Formula, Symmetry, Functional, Remark, Result
MnCu2SO6, No. 146, PBEsol, doubtful, volume of the unit cell (hexagonal axes) 284.8 Å³; number of formula units Z 3
Nb3Mn8Ru, No. 156, r²SCAN, -, volume of the conventional unit cell (12 atoms) 171.7 Å³